Calculated properties

Compound & Space group & Theory & Volume of the unit cell [Å³] & Number of formula units Z \\
\hline
AlPS4 & I222 & r²SCAN+D3(BJ) & 290.1 & 2 \\